{"compound": "vertical Mo0.75W0.25Te2/PtSSe heterostructure of monolayers", "method": "r2SCAN+rVV10", "E_bind [meV/Å²]": 15.8, "vdW gap width [angstrom]": 3.68, "interface dipole [eV]": -0.0539}
{"compound": "Sc3ZrRu4", "space_group": "R-3m", "method": "DFT (r2SCAN)", "unscreened intraband plasma energy [eV]": 6.18, "lowest of the three principal unscreened plasma energies [eV]": 6.12, "lowest volume plasmon energy Ep [eV]": 11.46, "solar absorptivity of the opaque material [%]": 42, "visible transmittance T_vis at a film thickness of 10 nm [%]": 27, "hyperbolic bandwidth [eV]": 0.00}